Computed values

Formula, Symmetry, Functional, Result
LaPt₂ZnAg, "F222, #22", PET-MAD-S 1.6 (machine-learned potential), unit-cell volume (20 atoms) 401.4 Å³
Pb2Ti2O5S, Amm2, PBE+U, unit-cell volume (Z = 2) 322.2 Å³
Ti₂Si₃C₅, "R3m, #160", DFT-r2SCAN, unit-cell volume (hexagonal axes) 342.0 Å³; number of atoms in the cell 30
CoAgCuAl, Pmmm, MACE-MPA-0 (machine-learned potential), unit-cell volume (4 atoms) 54.14 Å³
CoIrGe₂, "P2₁, #4", DFT-PBEsol, unit-cell volume (Z = 2) 107.3 Å³
KAlO2, I-42d, DFT-r2SCAN, unit-cell volume (16 atoms) 229.8 Å³; volume per atom 14.36 Å³
Ga₃AlAs₄, "P3m1, #156", GFN1-xTB (tight binding), unit-cell volume (8 atoms) 187.2 Å³
Si4GeC3, P-43m, DFT-PBEsol, unit-cell volume (Z = 1) 101.4 Å³